First-principles data

Task: estimate the r2SCAN meta-GGA result for HfZrCo4B4 (space group P4/mmm).
Answer: magnetic moment per formula unit 0.00 μB

Task: estimate the r2SCAN+rVV10 result for Ra2SbI (space group R-3m).
Answer: magnetic moment 0.00 μB/formula unit

Task: estimate the DFT (PBEsol) result for wurtzite lithium iodide.
Answer: magnetic moment 0.00 μB per formula unit

Q: What does HSE06 hybrid DFT give for CoNi4Cu5 (space group C2/m)?
A: The total magnetic moment is 5.26 μB/formula unit.

Task: estimate the r2SCAN meta-GGA result for Ca4CuZn (space group P4/mmm).
Answer: net moment per formula unit 0.20 μB

Q: What does DFT-LDA give for BiVSe4 (space group P2/m)?
A: The magnetic moment is 0.00 μB per formula unit.

Task: estimate the r2SCAN+rVV10 result for Ta4SiTe4 (space group Ibam).
Answer: magnetic moment 0.00 μB per formula unit

Task: estimate the r2SCAN meta-GGA result for Y3C6S2 (space group P-3m1).
Answer: total spin moment per formula unit 0.00 μB